Calculated properties

With r2SCAN+rVV10 shifted to the HSE06 gap, we obtain for KCaP (space group P4/nmm) a n∞ of 2.29, a high-frequency dielectric constant ε∞ of 5.25, a refractive index at a wavelength of 589 nm of 2.55, an optical birefringence (λ → ∞) of 0.041, a 589 nm birefringence of 0.036 and a direct optical absorption onset E_onset at 1 μm⁻¹ of 2.75 eV.

With HSE06, we obtain for BaCaMgTe3 (space group Cmcm) ((100) biaxial strain, ε = +3%) a calculated Eg^dir of 2.489 eV.

Calculations on In2CF2 (space group P-3m1) with r²SCAN yield a lowest zone-center optical phonon frequency (negative if imaginary) of 114.6 1/cm.

With r²SCAN, we obtain for a (001)-oriented surface of Nb2B3 (space group Cmcm) (7.8 Å thick) an E_vac − EF of 4.1 eV.